First-principles data

Task: estimate the an optimally tuned hybrid (PBE-based, with a spin-orbit correction) result for Cd3Zn2TeSe4 (Imm2).
Answer: calculated excess of the least direct gap over the band gap, by the optimally tuned hybrid 0.00 eV

Task: estimate the an optimally tuned hybrid (PBE-based, with a spin-orbit correction) result for Y2O2(O2) (C2/m).
Answer: calculated excess of the least direct gap over the band gap, by the optimally tuned hybrid 0.15 eV

Task: estimate the an optimally tuned hybrid (PBE-based, with a spin-orbit correction) result for chalcopyrite BeSnAs2 (I-42d).
Answer: calculated excess of the least direct gap over the band gap, by the optimally tuned hybrid 0.22 eV